Simulation summary

LiAmS2 (space group R-3m) by r2SCAN meta-GGA -> net moment 6.0 μB/formula unit
Hf3C2Bi2 (space group R-3m) by r2SCAN+D4 -> net moment 0.00 μB/formula unit
In2S15 (space group R3) by HSE06 hybrid DFT -> net moment 0.00 μB/formula unit
GaTiF6 (space group P-1) by r2SCAN+U (remark: the magnetic order is undecided) -> net moment 1.00 μB/formula unit